Simulation summary

WC run on Ca2ZrPbO6 (space group P21/c), cell parameters taken from Sr2ZrPbO6 finished: theoretical electronic band gap = 1.9 eV
HSE06 run on Ag2MnSiSe4 (space group Pmn21) finished: theoretical electronic band gap = 2.0 eV
r2SCAN run on Y3Si2 (space group Immm) finished: theoretical electronic band gap = 0.0 eV
BEEF-vdW run on Mg2Sn4S5Se (space group Pmm2) finished: theoretical electronic band gap = 0.2 eV
BLYP run on FeCo4 (space group I4/m) finished: theoretical electronic band gap = 0.0 eV
r²SCAN+U run on CrRhSbO6 (space group P42nm) finished: theoretical electronic band gap = 0.1 eV
HSE06 run on Bi3O4Br (space group Pnna) finished: theoretical electronic band gap = 3.6 eV
HSE06 run on Sr3CuRhO6 (space group C2/c) finished: theoretical electronic band gap = 1.5 eV